## MgGaAs (C2)
r2SCAN shifted to the HSE06 gap results
optical absorption edge at 10 μm⁻¹ (direct transitions only): 1.21 eV
theoretical maximum power conversion efficiency of a 0.5 μm thick solar cell from direct absorption: 13.7 %